Calculated properties

DFT-PBE gives Mo3Fe3Ge2 (Pmmm) (remark: another spin order may be lower) a total magnetic moment of 6.01 μB/formula unit. DFT-r2SCAN gives InGaO2 (Ima2, no. 46) a magnetic moment per formula unit of 0.00 μB. WC predicts that Mn2MoWPt2Ni2 (Fmmm) (remark: doubtful; another spin order may be lower) has a magnetic moment of 2.08 μB per formula unit. DFT-r2SCAN gives L10 NiPd a net moment per formula unit of 1.20 μB. DFT-r2SCAN predicts that AuCrO2 (R-3m, no. 166) (remark: not the ground state) has a net magnetic moment of 3.0 μB per formula unit. DFT-r2SCAN gives CaCuNiTe3 (P1, no. 1) a magnetic moment per formula unit of 0.00 μB. DFT (LDA) gives BaV3O8 (C2/m, no. 12) (remark: another spin order may be lower) a net magnetic moment of 1.00 μB/formula unit. PBE+U gives Ag2Ti8CrO19 (C2/m, no. 12) (remark: another spin order may be lower) a total magnetic moment of 2.01 μB/formula unit. DFT-HSE06 gives Li6Cu4Be5TiSn4S20 (I-4, no. 82) a total spin moment per formula unit of 0.00 μB. r2SCAN+rVV10 gives InWO (P-3, no. 147) a total magnetic moment of 0.00 μB/formula unit. r2SCAN+rVV10 gives CaAlAs (P4/nmm, no. 129) a magnetic moment per formula unit of 0.00 μB. DFT-r2SCAN predicts that FeCoZn (I4mm, no. 107) has a total spin moment of 4.59 μB/formula unit. r2SCAN+rVV10 gives AuIrTe4 (P2/m, no. 10) a total magnetic moment of 0.00 μB/formula unit. r2SCAN+rVV10 gives BaTl6Bi (Fm-3m) a net moment of 0.00 μB/formula unit. DFT-r2SCAN gives K2Mn3S4 (C222, no. 21) a total magnetic moment of 5.00 μB per formula unit. DFT-HSE06 predicts that MnCN2 (P-6m2, no. 187) has a total magnetic moment per formula unit of 0.00 μB. r2SCAN+rVV10 gives LiScTe2 (I-42d, no. 122) a total spin moment per formula unit of 0.00 μB. DFT-r2SCAN predicts that Sr4CoFeN4 (Cm) has a total magnetic moment of 0.00 μB per formula unit. DFT (LDA) gives L10 RhMn (P4/mmm) a magnetic moment per formula unit of 0.00 μB. DFT-r2SCAN predicts that Ir3Sn3B (P-62m, no. 189) has a net magnetic moment of 0.00 μB per formula unit. r2SCAN+rVV10 predicts that Mg(CH5N3)6(BH4)2 (R-3, no. 148) has a M_tot per f.u. of 0.00 μB. DFT-r2SCAN predicts that InAl3Sb4 (I-42m, no. 121) has a net moment of 0.00 μB/formula unit. DFT-PBE gives NaYMn2O6 (P-6m2, no. 187) (remark: another spin order may be lower) a net magnetic moment of 5.98 μB per formula unit. DFT-r2SCAN gives Y12Pd2Cd3 (I4/mmm, no. 139) a net magnetic moment of 1.57 μB per formula unit. B1WC predicts that MnO (Cm, no. 8) has a total magnetic moment of 0.00 μB per formula unit. DFT-r2SCAN predicts that TiTc2 (I4/mmm, no. 139) has a net moment per formula unit of 0.00 μB. r2SCAN+rVV10 predicts that OsTe2 (Pa-3) has a total spin moment of 0.00 μB/formula unit. r2SCAN+D4 gives La2GeI2 (P-3m1, no. 164) a total spin moment of 0.00 μB per formula unit. rev-vdW-DF2 gives Au2ICl (I41md) a magnetic moment of 0.00 μB/formula unit. SCAN+rVV10 gives Y2MoO2 (I4/mmm, no. 139) (remark: not the ground state) a total magnetic moment of 4.01 μB/formula unit. DFT (LDA) gives TaVO5 (Cmcm, no. 63) a magnetic moment of 0.00 μB/formula unit. DFT-r2SCAN predicts that ZrSi2O6 (P-31m) has a total spin moment of 0.00 μB/formula unit.